First-principles data

With PBEsol, we obtain for LiCa₂PSe (#123) (-4.5% biaxial strain in the (001) plane, other dimensions held) a frequency of the lowest Γ-point optical mode (negative values denote imaginary frequencies) of -83.87 cm^-1.
With r2SCAN, we obtain for SrCa2As2 (P-3m1) a ΔH_f of -1.40 eV/atom.
Calculations on Sr₂IrSbN (#123) with r²SCAN+rVV10 yield a ΔH_f of -0.83 eV/atom.
With r2SCAN, we obtain for ZrCrB₂ (#38) a net spin moment of 0.00 μB per atom.